First-principles data

According to r²SCAN, orthorhombic Ca3Mn2N4 in Pnna has an electron DOS effective mass of 12 m_e, a Nc at 300 K of 1e+21 per cm³, an energy difference from the first conduction band to the next with the same spin of 0.00 eV, a mh* of 1.6 m_e, a valence band DOS mass of 1.5 m_e and a valence-band effective DOS at 300 K of 4.7e+19 per cm³.

According to r²SCAN+rVV10, BaLuCuSe3 in Cmcm has an electron DOS effective mass of 0.60 m_e, a Nc at 300 K of 1.2e+19 per cm³, an energy offset of the second conduction band from the first of 0.51 eV, a mh* of 0.68 m_e, a valence band DOS mass of 0.76 m_e and a valence-band effective DOS at 300 K of 1.7e+19 per cm³.